Computed values

triclinic H14 Na1 O24 P8 Sc3 (P-1, triclinic) / HSE06 / calculated band gap: 7.24 eV
monoclinic Cr5 Rb1 Se8 (C2/m, monoclinic) / HSE06 / calculated band gap: 0.92 eV
tetragonal La1 Mg8 (I4/mmm, tetragonal) / HSE06 / calculated band gap: 0.00 eV
BaTi4O9 (Pmmn) / r2SCANh / calculated band gap: 4.15 eV; vs experimental value: band gap = 3.7 eV
tetragonal Pt8 Rh1 (I4/mmm, tetragonal), under uniaxial strain of +1.5% in the [001] direction / HSE06 / calculated band gap: 0.00 eV
orthorhombic Mo1 Nb1 Ta1 W1 (Cmm2, orthorhombic) / HSE06 / calculated band gap: 0.00 eV
monoclinic Fe1 Sb1 Te1 (P21/c, monoclinic) / HSE06 / calculated band gap: 0.81 eV
monoclinic Al1 Hf3 N5 (C2/m, monoclinic) / r2SCAN / calculated band gap: 1.31 eV
Pd2HfSn (Pmmn) / HSE06 / calculated band gap: 0.00 eV
tetragonal Bi2 Cd1 Ge1 (I-42d, tetragonal), lattice parameters set to CdPbBi2 values / HSE06 / calculated band gap: 0.00 eV
Pb2BiFeO6 (C2/m) / HSE06 / calculated band gap: 1.90 eV
orthorhombic Al1 Ce1 Cu4 (Cmmm, orthorhombic) / r2SCAN / calculated band gap: 0.00 eV